DFT results

Within DFT (r2SCAN), Pd8In2Se [P4/mmm] is found to have a resistivity ρa at T = 300 K of 25 uOhm cm and a ρ (I ∥ c) at 300 K of 25 uOhm cm.